Calculated properties

amorphous Ni–Ta–Si (68 at.% Ni, 5 at.% Ta and 27 at.% Si) by DFT (r2SCAN) (remark: a learned potential made the glass; this method failed its lab check) → total thermal conductivity (600 K) 10.9 W/(m K)